First-principles data

With r2SCAN+rVV10, we obtain for vaterite-type YBO3 (space group C2/c) a cell volume V (Z = 12) of 649.2 Å³.

With PBE, we obtain for Cu3Au-type MnNi3 a cell volume V (4 atoms) of 45.41 Å³ and a volume per atom of 11.35 Å³.

With vdW-DF3-opt2, we obtain for Zr2Ag (space group I4/mmm) a cell volume V (Z = 2) of 125.5 Å³.

With r²SCAN, we obtain for fcc Rh a cell volume V of 54.88 Å³ and a number of atoms in the cell of 4.

With PET-OMat-S (machine-learned potential), we obtain for EuSn2 (space group P-3m1) a cell volume V of 94.08 Å³ and a number of formula units Z of 1.

With r²SCAN, we obtain for NaMgP (space group No. 194) a cell volume V of 126.6 Å³ and a number of formula units Z of 2.

With r2SCAN+rVV10, we obtain for TaCoCuAl (space group No. 216) a cell volume V of 209.9 Å³ and a number of atoms in the cell of 16.

Calculations on Pt7Ge2Si2 (space group No. 156) with PET-MAD-S 1.6 (machine-learned potential) yield a cell volume V of 182.3 Å³ and a number of formula units Z of 1.

Calculations on Y6OsO12 (space group No. 148) with r²SCAN yield a cell volume V (hexagonal axes, Z = 3) of 768.4 Å³.

With PBEsol, we obtain for Hf3Nb3C4 (space group No. 156) a cell volume V of 138.8 Å³ and a number of formula units Z of 1.

With r²SCAN, we obtain for tetragonal BaO2 a cell volume V of 99.55 Å³, a number of formula units Z of 2 and a volume per atom of 16.59 Å³.

Calculations on Au3Al2GaTe6 (space group Cm) with PBEsol yield a cell volume V (24 atoms) of 724.7 Å³.

Calculations on Ca4In2O (space group No. 141) with r2SCAN+D3(BJ) yield a cell volume V (28 atoms) of 654.8 Å³ and a volume per atom of 23.38 Å³.

Calculations on Ga2TeSe (space group R3m) with PBE+D3(BJ) yield a cell volume V (hexagonal axes, 12 atoms) of 326.0 Å³.

With PBEsol, we obtain for In3Al3Sb3PAs2 (space group No. 8) a cell volume V (Z = 2) of 668.4 Å³.

With optB88-vdW, we obtain for ordered Ga0.25Al0.75P0.5As0.5 (space group No. 156) a cell volume V of 178.0 Å³ and a number of atoms in the cell of 8.

Calculations on LiBaAs (space group No. 194) with PET-MAD-S 1.6 (machine-learned potential) yield a cell volume V (Z = 2) of 163.5 Å³.

Calculations on Cu2ZnCl4 (space group I-42m) with PET-OMat-S (machine-learned potential) yield a cell volume V (14 atoms) of 317.1 Å³.

Calculations on CO2 (space group No. 227) with LDA yield a cell volume V (24 atoms) of 247.2 Å³.

With r²SCAN, we obtain for La2In2Sn (space group No. 63) a cell volume V (Z = 4) of 619.0 Å³.

Calculations on WMoS2Se2 (space group No. 187) with GFN1-xTB (tight binding) yield a cell volume V of 109.3 Å³ and a number of formula units Z of 1.

Calculations on SnGe4SiN8 (space group R3m) with PET-OMat-S (machine-learned potential) yield a cell volume V (hexagonal axes) of 440.2 Å³ and a number of formula units Z of 3.

With PET-OMat-S (machine-learned potential), we obtain for SnGeSe4 (space group P-42c) a cell volume V of 369.8 Å³ and a number of atoms in the cell of 12.

With r2SCAN+rVV10, we obtain for Bi3S5 (space group P1) a cell volume V of 2005 Å³ and a number of atoms in the cell of 80.